Ag2InGaSe4 (space group I-4); r²SCAN+rVV10; field gradient Vzz (In): -0.78 ×10²¹ V/m²; field gradient's asymmetry (In): 0.00; quadrupole coupling size (In): 14.5 MHz; highest NQR line (In): 2.42 MHz; field gradient Vzz (Ga): 0.28 ×10²¹ V/m²; field gradient's asymmetry (Ga): 0.00
K2S2O5 (space group P2_1/m); HSE06+BSE; binding energy of the lowest direct exciton: 2.045 eV; energy of the lowest bright exciton: 2.881 eV; refractive index at 589 nm with excitons: 1.730
Er4O4S3 (space group Amm2); r²SCAN+rVV10; volume: 16 Å³ per atom
Ti3Ni2Au3 (space group P-62m); DFT-r2SCAN; bulk modulus: 166 GPa